Calculated properties

Compound & Space group & Case & Theory & Result & measured \\
\hline
scheelite-type SrZnF$_{4}$ & - & +1.5% biaxial strain in the (100) plane & r²SCAN & threshold energy for strong absorption (10 per micrometer) 7.061 eV; reflectivity at 589 nm 3.715 %; optical constant n at 589 nm 1.478; k at 589 nm 0.000; optical constant n at 193 nm 1.655; k at 193 nm 0.089 & unstrained SrZnF4 (I41/a): refractive index = 1.455 (at 589 nm) \\
UCu2Sn2 & P4/nmm & - & HSE & near-Fermi-level density of states (DOS, window half-width ≈ 0.2 eV) 0.292 states/eV per atom; degree of spin polarisation around E$_{F}$ 18.09 %; largest single-site spin moment (m$_{max}$) 2.755 μB & - \\
InSnTe2 & R-3m & - & r2SCAN+rVV10 & electric field gradient (EFG) V$_{zz}$ at tellurium nuclei 0.86 ×10²¹ V/m²; (V$_{xx}$ − V$_{yy}$)/V$_{zz}$ at the Te site 0.00 & - \\
Zn$_{3}$InGaO$_{6}$ & R3m & Si on the Ga site & r2SCAN with HSE06 band edges & ε(0/+1) − E$_{v}$ 2.77 eV; E$_{c}$ − ε(0/+1) 0.03 eV & - \\
V$_{12}$CuGe$_{3}$ & Pmmm & neutral vacancy on the vanadium sublattice (site 5 of 5), 32-atom cell & r²SCAN & near-Fermi-level density of states (DOS, window half-width ≈ 0.4 eV) 1.123 states/eV per atom & - \\
TaTeBr$_{9}$ & P2$_{1}$/m & - & r2SCAN+rVV10 & electron effective mass along a direction 10° from [101] 1.1 m_0; electron effective mass along a direction 13° from [10$\bar{1}$] 2.5 m_0; effective electron mass in the b direction 5.5 m_0 & - \\
ZrSnTe$_{3}$ & Pnma & - & r2SCAN+rVV10 & electric field gradient (EFG) V$_{zz}$ at zirconium nuclei -3.37 ×10²¹ V/m²; (V$_{xx}$ − V$_{yy}$)/V$_{zz}$ at the Zr site 0.30; size of the Zr NMR quadrupolar coupling C$_{Q}$ 14.3 MHz; Zr NQR frequency ν$_{NQR}$ (highest line) 4.23 MHz; electric field gradient (EFG) V$_{zz}$ at tin nuclei -7.18 ×10²¹ V/m²; (V$_{xx}$ − V$_{yy}$)/V$_{zz}$ at the Sn site 0.67 & - \\
Li4Mg2HgGa & P-4m2 & - & r²SCAN & volume 17.7 Å³ per atom & - \\
C16H8F4N2 & C2/c & - & r2SCAN+rVV10 & number of 2p electrons per fluorine atom in filled states 5.2; normalized first moment of the occupied F 2p projected density of states about the VBM -6.09 eV & - \\
ULi$_4$F$_8$ & No. 62 & - & r2SCAN+U shifted to the HSE06 gap & refractive index n along [100] at λ = 589 nm 1.51; n$_{b}$(589 nm) 1.52; refractive index at 589 nm for light polarized along c 1.50 & - \\
Cu5Si2S & R-3m & - & r²SCAN & total magnetic moment per atom 0.00 Bohr magnetons per atom & - \\
Ga$_{2}$AlSb$_{3}$ & I$\bar{4}$m2 & - & GGA-PBEsol & lowest Γ-point phonon frequency excluding acoustic modes (imaginary reported as negative) 49.34 cm⁻¹; directionally averaged lattice thermal conductivity κ$_{L}$ at 300 K 30.43 W m-1 K-1; phonon thermal conductivity perpendicular to the c-axis at 300 K 31.94 W m-1 K-1; directionally averaged lattice thermal conductivity at 300 K without isotope scattering 31.08 W m-1 K-1 & - \\